Calculated properties

Q: What does DFT-r2SCAN give for AlZnZr6 (space group P4/mmm)?
A: The E above hull is 11 meV/atom, the cohesive energy of the solid is 5.12 eV per atom, the density of states at the Fermi level is 0.88 per eV per atom, the γ_bare is 16.64 mJ/(mol K²) and the calculated density is 6.41 g/cc.

Q: What does r2SCAN+rVV10, harmonic, at constant volume give for Heusler SnTiRu2?
A: The C_v (r2SCAN, harmonic, T = 298 K) is 92.0 J/(mol K).

Q: What does PBEsol+DMFT give for NiIr5 (space group P4/mmm)?
A: The electronic heat capacity coefficient is 15.348 mJ/(mol K²).

Q: What does DFT-r2SCAN give for RuBi2AgO8 (space group Cmmm)?
A: The C_V at 50 K is 47 J/(mol K), the C_V at 100 K is 114 J/(mol K), the C_V at 200 K is 203 J/(mol K), the C_V at 298 K is 245 J/(mol K), the C_V at 600 K is 283 J/(mol K) and the C_V at 1000 K is 294 J/(mol K).

Task: estimate the DFT-r2SCAN result for Ru3Sc3Ge2As (space group P-62m).
Answer: E above hull 76 meV/atom, cohesive energy of the solid 5.50 eV per atom, density of states at the Fermi level 0.42 per eV per atom, γ_bare 8.91 mJ/(mol K²) and calculated density 7.50 g/cc

Task: estimate the DFT-r2SCAN result for Zn2V (space group I4/mmm).
Answer: E above hull 0.0 meV/atom, cohesive energy of the solid 2.66 eV per atom, density of states at the Fermi level 0.31 per eV per atom, γ_bare 2.19 mJ/(mol K²) and calculated density 7.28 g/cc

Task: estimate the DFT-r2SCAN result for Y3Ir3Si (space group C2/m).
Answer: E above hull 50 meV/atom, cohesive energy of the solid 6.44 eV per atom, density of states at the Fermi level 0.44 per eV per atom, γ_bare 7.28 mJ/(mol K²), calculated density 10.17 g/cc and formation energy with SOC -0.935 eV per atom

Task: estimate the PET-OMAD-S (machine-learned potential) result for PbCaTe2 (space group R-3m).
Answer: lowest optical phonon frequency at Γ (imaginary shown as negative) 57.17 1/cm, directionally averaged linear coefficient of thermal expansion (CTE) at room temperature 22.40 10⁻⁶/K, in-plane (⊥ c) coefficient of linear thermal expansion at room temperature -2.905 10⁻⁶/K, c-axis coefficient of thermal expansion (CTE) at room temperature 73.01 10⁻⁶/K, Gruneisen gamma at room temperature 1.872 and constant-pressure heat capacity at room temperature 101.56 J/(mol K)

Q: What does DFT-r2SCAN give for YIrAl5 (space group P4/mmm)?
A: The E above hull is 25 meV/atom, the cohesive energy of the solid is 4.86 eV per atom, the density of states at the Fermi level is 0.23 per eV per atom, the γ_bare is 3.78 mJ/(mol K²), the calculated density is 5.46 g/cc and the formation energy with SOC is -0.687 eV per atom.

Task: estimate the PBEsol+DMFT result for WNbTaHfC4 (space group Cm) (uniaxially strained by -1.5% along [001]).
Answer: electronic heat capacity coefficient 5.976 mJ/(mol K²)

Q: What does DFT-r2SCAN give for PdCo (space group Cmcm)?
A: The E above hull is 50 meV/atom, the cohesive energy of the solid is 4.38 eV per atom, the density of states at the Fermi level is 0.59 per eV per atom, the γ_bare is 2.78 mJ/(mol K²) and the calculated density is 10.46 g/cc.

Q: What does DFT-r2SCAN give for L12 Pt3Er?
A: The S_vib at 50 K is 20.8 J/(mol K), the S_vib at 100 K is 64.4 J/(mol K), the S_vib at 200 K is 125.2 J/(mol K), the S_vib at 298 K is 163.6 J/(mol K), the S_vib at 600 K is 232.4 J/(mol K) and the S_vib at 1000 K is 283.2 J/(mol K).

Q: What does r2SCAN+U give for FeIn2AlO6 (space group R3)?
A: The C_V at 50 K is 21 J/(mol K), the C_V at 100 K is 65 J/(mol K), the C_V at 200 K is 145 J/(mol K), the C_V at 298 K is 188 J/(mol K), the C_V at 600 K is 231 J/(mol K) and the C_V at 1000 K is 242 J/(mol K).

Task: estimate the r2SCAN+rVV10 result for ordered In0.75Al0.25Sb (space group P-43m).
Answer: S_vib at 50 K 15.0 J/(mol K), S_vib at 100 K 34.6 J/(mol K), S_vib at 200 K 63.0 J/(mol K), S_vib at 298 K 81.6 J/(mol K), S_vib at 600 K 115.6 J/(mol K) and S_vib at 1000 K 141.0 J/(mol K)

Task: estimate the PBEsol+DMFT result for FeIr3 (space group Cmcm) (+2% biaxial strain in (001), no Poisson relaxation).
Answer: electronic heat capacity coefficient 21.472 mJ/(mol K²)

Task: estimate the DFT-r2SCAN result for Ga2Au2ZrCa (space group P-6m2).
Answer: E above hull 0.0 meV/atom, cohesive energy of the solid 4.13 eV per atom, density of states at the Fermi level 0.23 per eV per atom, γ_bare 3.24 mJ/(mol K²), calculated density 9.08 g/cc and formation energy with SOC -0.774 eV per atom